La3Co2Ge3 in No. 63
functional: DFT-r2SCAN
Fermi-level density of states: 0.42 per eV per atom

MoPd3Pt3 in No. 176
functional: DFT-r2SCAN
Fermi-level density of states: 0.65 per eV per atom

Co2NiPdN in No. 123
functional: DFT-r2SCAN
Fermi-level density of states: 0.68 per eV per atom

Sc5Pt4Au in P4/mmm
functional: DFT-r2SCAN
Fermi-level density of states: 0.58 per eV per atom

Ti2TaPt3 in No. 74
functional: DFT-r2SCAN
Fermi-level density of states: 0.62 per eV per atom

MgCu2-type NpNi2
functional: DFT-r2SCAN
Fermi-level density of states: 0.49 per eV per atom

La3Mg3Ir in No. 227
functional: DFT-r2SCAN
Fermi-level density of states: 0.87 per eV per atom

Zr2Co2Ga in No. 71
functional: DFT-r2SCAN
Fermi-level density of states: 0.67 per eV per atom

Mg3Pt5 in Cmmm
functional: DFT-r2SCAN
Fermi-level density of states: 0.49 per eV per atom

ordered YTe0.5S0.5 in No. 160
functional: r²SCAN+rVV10
Fermi-level density of states: 0.088 per eV per atom

Ca8InGa2 in C2/m
functional: DFT-r2SCAN
Fermi-level density of states: 0.27 per eV per atom

inverse spinel Ni2FeS4 in No. 74
functional: DFT-r2SCAN
Fermi-level density of states: 0.37 per eV per atom